At the DFT-PBEsol level, BaLa$_9$Al$_2$N$_8$ [No. 99] shows a bulk modulus B of 85 GPa.

According to DFT-r2SCAN, Ba2Ag2Sn [C2/c] has a bulk modulus B of 37 GPa.

At the DFT-HSE06 level, MgScZnNi [F-43m] shows a bulk modulus B of 84 GPa.

According to PET-OMAD-S (machine-learned potential), BaRu$_2$BP [No. 107] has a bulk modulus B of 89 GPa.

At the DFT-PBEsol level, Pt$_{10}$GaSn [No. 2] shows a bulk modulus B of 253 GPa.

At the DFT-r2SCAN level, orthorhombic NaTaO$_3$ [No. 62] shows a bulk modulus B of 134 GPa.

At the SevenNet-0 (machine-learned potential) level, Ca4As2BrI [R-3m] shows a bulk modulus B of 32 GPa.

At the DFT-r2SCAN level, Mg2Pt3Ga2 [R-3m] shows a bulk modulus B of 134 GPa.

At the DFT-PBEsol level, Ta$_2$HfW$_5$ [No. 115] shows a bulk modulus B of 256 GPa.

According to DFT-r2SCAN, La$_2$ScSnC [No. 123] has a bulk modulus B of 74 GPa.

At the DFT-r2SCAN level, Mn4Al11 [P-1] shows a bulk modulus B of 92 GPa.

At the DFT-r2SCAN level, Sr$_2$Pd$_6$AlAs [No. 166] shows a bulk modulus B of 90 GPa.

At the r2SCAN+rVV10 level, Li$_3$BiZn$_2$O$_6$ [No. 70] shows a bulk modulus B of 115 GPa.

According to PET-OMat-S (machine-learned potential), Y$_3$Ru$_2$In [No. 123] has a bulk modulus B of 83 GPa.

At the DFT-r2SCAN level, ScPdB [No. 47] shows a bulk modulus B of 154 GPa.

According to MACE-MPA-0+D3(BJ) (machine-learned potential), ordered MgAl$_{1.5}$Ga$_{0.5}$Te$_4$ [No. 5] has a bulk modulus B of 36 GPa.

According to DFT-r2SCAN, Y$_3$TiPd$_4$Sb$_4$ [No. 215] has a bulk modulus B of 98 GPa.

According to DFT-r2SCAN, V2WMn [P4/mmm] has a bulk modulus B of 149 GPa.

At the MACE-MPA-0 (machine-learned potential) level, AgCuPS4 [I-4] shows a bulk modulus B of 29 GPa.

At the DFT-PBEsol level, V$_3$Fe$_2$C$_2$ [No. 139] shows a bulk modulus B of 271 GPa.

According to r2SCAN+rVV10, Sr2AgBi2 [C2/m] has a bulk modulus B of 39 GPa.

According to DFT-r2SCAN, Ta$_2$CN [No. 194] has a bulk modulus B of 329 GPa.

According to PET-OMat-S (machine-learned potential), Ga$_5$NAs$_3$Bi [No. 160] has a bulk modulus B of 55 GPa.

At the DFT-r2SCAN level, ZrRuRhAl [F-43m] shows a bulk modulus B of 205 GPa.